DFT results

formula & space group & functional & remark & result & observed \\
\hline
BaPdAs2 & Cmcm & r2SCAN + SOC & The undoped crystal's own electrons and holes change the coefficient by 10 μV/K or more up to 10²¹ per cm³ at 300 K, up to 10²¹ at 600 K and up to 10²¹ at 900 K, and the second set's often at heavier doping and lower temperature too. Those values, of which some even have their sign reversed, hang on the overlap, and on giving electrons and holes the same relaxation time. r2SCAN can close a real gap & intrinsic σ/τ at 300 K 270 ×10¹⁸ per Ω m s; intrinsic σ/τ at 600 K 270 ×10¹⁸ per Ω m s; intrinsic σ/τ at 900 K 270 ×10¹⁸ per Ω m s & - \\
SnAu & Pm-3m, no. 221 & HSE12 & - & theoretical E_g 0.0 eV & SnAu (B8_1, P63/mmc): band gap = 0 eV (a metal, no gap) \\
Y3Mg2Pd2 & Cmmm & r2SCAN & - & 11 component of the elastic stiffness tensor in Voigt notation 77.1 GPa; 12 component of the elastic stiffness tensor in Voigt notation 52.2 GPa; 13 component of the elastic stiffness tensor in Voigt notation 55.8 GPa; 22 component of the elastic stiffness tensor in Voigt notation 83.3 GPa; 23 component of the elastic stiffness tensor in Voigt notation 31.3 GPa; 33 component of the elastic stiffness tensor in Voigt notation 88.3 GPa & - \\
P4_2/mnm IrO2(100)/Fm-3m CdF2(110) contact & - & r2SCAN+rVV10 with HSE06 band edges & this method failed a lab check: a barrier's change between two metals on one substrate & φ_Bn 0.311 eV; φ_Bp 4.91 eV & - \\